Calculated properties

Q: What does DFT-r2SCAN give for La5Pb3As in P63/mcm?
A: The unit cell volume is 601.9 Å³ and the number of atoms in the cell is 18.

Task: estimate the DFT-r2SCAN result for InGa$_3$P$_2$Bi$_2$ in P$\bar{4}$m2, #115.
Answer: unit cell volume 215.6 Å³, number of formula units Z 1 and volume per atom 26.96 Å³

Q: What does DFT-PBEsol give for BiAlCu$_2$O$_6$ in R3, #146?
A: The unit cell volume (hexagonal axes, 30 atoms) is 319.7 Å³.

Q: What does r²SCAN+D3(BJ) give for Mo$_3$S$_4$SeTe in Cm, #8?
A: The unit cell volume is 354.1 Å³ and the number of formula units Z is 2.

Q: What does DFT-HSE06 give for InScCaMg in F$\bar{4}$3m, #216?
A: The unit cell volume (Z = 4) is 406.6 Å³.

Task: estimate the DFT-PBE result for B2 AlNi.
Answer: unit cell volume 24.20 Å³, number of formula units Z 1 and volume per atom 12.10 Å³

Q: What does DFT-HSE06 give for BeS in Cmc2$_1$, #36?
A: The unit cell volume (24 atoms) is 363.4 Å³ and the volume per atom is 15.14 Å³.

Q: What does PET-OMat-S+D3(BJ) (machine-learned potential) give for BiSbTe$_3$ in R3m, #160?
A: The unit cell volume (hexagonal axes) is 493.5 Å³, the number of formula units Z is 3 and the volume per atom is 32.90 Å³.

Q: What does OFR2 give for YGa in Cmcm?
A: The unit cell volume (8 atoms) is 185.9 Å³.

Q: What does DFT-PBE give for carlinite (Tl$_2$S)?
A: The unit cell volume (hexagonal axes, 81 atoms) is 2671 Å³.

Task: estimate the vdW-DF-cx result for Ac$_2$NI$_3$ in Pbcn, #60.
Answer: unit cell volume (24 atoms) 820.6 Å³

Task: estimate the DFT-r2SCAN result for Pd$_2$Ir$_3$Th$_3$ in Cmcm, #63.
Answer: unit cell volume 673.0 Å³, number of formula units Z 4 and volume per atom 21.03 Å³

Task: estimate the DFT-PBEsol result for YMoN3 in P21/m.
Answer: unit cell volume 151.0 Å³, number of formula units Z 2 and volume per atom 15.10 Å³

Task: estimate the r²SCAN+rVV10 result for NCl in P-1.
Answer: unit cell volume 89.66 Å³ and number of atoms in the cell 4

Task: estimate the DFT-r2SCAN result for SrAlGa in P-6m2.
Answer: unit cell volume (Z = 1) 80.39 Å³

Q: What does DFT-PBE give for TaTi3Si4 in Fmmm?
A: The unit cell volume (32 atoms) is 479.3 Å³.

Task: estimate the r²SCAN+rVV10 result for HgNb$_2$Ti$_2$ in I4/mmm, #139.
Answer: unit cell volume 176.9 Å³ and number of formula units Z 2

Task: estimate the EAM (force field) result for Cu$_3$Au in I4/mmm, #139.
Answer: unit cell volume 105.5 Å³ and number of atoms in the cell 8

Task: estimate the DFT-r2SCAN result for GaAl$_2$Rh$_3$Th$_3$ in Amm2, #38.
Answer: unit cell volume 367.9 Å³, number of formula units Z 2 and volume per atom 20.44 Å³

Task: estimate the DFT-PBE result for Al$_3$P$_2$As in Pmm2, #25.
Answer: unit cell volume 260.5 Å³ and number of atoms in the cell 12

Task: estimate the DFT-r2SCAN result for ZnCu$_2$NiSc$_4$ in R$\bar{3}$m, #166.
Answer: unit cell volume (hexagonal axes, 24 atoms) 407.3 Å³

Task: estimate the MS2 result for Sb$_5$O$_7$I in P2$_1$/c, #14.
Answer: unit cell volume (52 atoms) 1007 Å³

Q: What does DFT-PBE give for Mo?
A: The unit cell volume (2 atoms) is 31.58 Å³.

Task: estimate the DFT-PBEsol result for HgKRbSb in P$\bar{6}$m2, #187.
Answer: unit cell volume 297.5 Å³ and number of atoms in the cell 8

Q: What does r²SCAN+rVV10 give for CuLaOTe in P4/nmm, #129?
A: The unit cell volume is 161.2 Å³, the number of atoms in the cell is 8 and the volume per atom is 20.15 Å³.

Task: estimate the DFT-PBEsol result for NbTiCN in R3m, #160.
Answer: unit cell volume (hexagonal axes, Z = 3) 122.5 Å³ and volume per atom 10.21 Å³

Task: estimate the PBE+U result for Ni$_2$MnIn$_3$O$_9$ in Cmcm, #63.
Answer: unit cell volume 720.0 Å³, number of formula units Z 4 and volume per atom 12.00 Å³

Task: estimate the DFT-r2SCAN result for BeCO$_3$ in P3$_1$21, #152.
Answer: unit cell volume 130.1 Å³ and number of atoms in the cell 15

Q: What does r²SCAN+U give for VNbMg$_{30}$O$_{32}$ in P4/mmm, #123?
A: The unit cell volume is 604.8 Å³ and the number of formula units Z is 1.

Q: What does DFT-PBEsol give for NaCl-type ScP?
A: The unit cell volume is 144.8 Å³ and the number of atoms in the cell is 8.

Task: estimate the DFT-PBE result for Ni$_3$Co$_5$Fe$_8$ in P2/m, #10.
Answer: unit cell volume (16 atoms) 183.7 Å³

Task: estimate the DFT-r2SCAN result for RuNbGe in Pnma, #62.
Answer: unit cell volume 185.6 Å³ and number of formula units Z 4